First-principles data

Cd₃Ni₂Zr [#191] was studied in r2SCAN, where its conventional cell volume equals 106.1 Å³, its number of atoms in the cell equals 6 and its volume per atom equals 17.69 Å³.